Simulation summary

[r²SCAN] Ag5Au2Zn12 (C2/m): Ag 4d projected DOS at the Fermi level (states/eV per Ag atom) = 0.032, Au 5d projected DOS at the Fermi level (states/eV per Au atom) = 0.045, Zn 3d projected DOS at the Fermi level (states/eV per Zn atom) = 0.005